compound	symmetry	theory	result
CdHgS2	P-4m2, #115	CHGNet 0.3.0+D3(BJ) (machine-learned potential)	volume of the conventional unit cell 102.5 Å³; number of formula units Z 1; volume per atom 25.62 Å³
CsLuTi2O6	Amm2, #38	r2SCAN meta-GGA	volume of the conventional unit cell 256.0 Å³; number of atoms in the cell 20